Simulation summary

ZnS (R3m), +4.5% biaxial strain in the (0001) plane, other dimensions held / SCAN+rVV10 / computed minimum direct energy gap: 2.075 eV [experiment: unstrained ZnS (sphalerite, F-43m): band gap = 3.6 eV]
Al₂Se₅ (C2/m), -1% axial strain in the [010] direction / HSE06+D3(BJ) (remark: doubtful: the k-points may have missed a band edge, or a crossing of bands) / computed minimum direct energy gap: 2.444 eV
Cu2CdGeS2Se2 (Fmm2) / HSE / computed minimum direct energy gap: 1.221 eV
ScInN₂ (R3̄m), pressurized to 2 GPa / LDA (VWN) / computed minimum direct energy gap: 2.672 eV